Simulation summary

formula; symmetry; system; theory; remark; photon energy at which absorption reaches 1 per μm [eV]
Mn2TmO5; Pbam; gap: HSE06, wavelength: 365, thickness: 500; r2SCAN with independent particles and HSE06's gap, where absorption reaches 1 per μm; by direct transitions alone, 0.04 eV above the indirect gap; 3.05